DFT results

monoclinic BaBiO3 (space group C2/m) was studied in HSE12s, where its unit-cell volume (20 atoms) equals 323.8 Å³.

titanium diselenide (space group P63mc) was studied in r²SCAN+D3(BJ), where its unit-cell volume equals 133.1 Å³ and its number of formula units Z equals 2.

Within DFT-HSE06, Ba1 Bi1 Sr1 (space group P4/nmm) is found to have a unit-cell volume (Z = 2) of 257.7 Å³.

Within DFT-r2SCAN, zinc-blende SnC (space group F-43m) is found to have a unit-cell volume (Z = 4) of 128.9 Å³.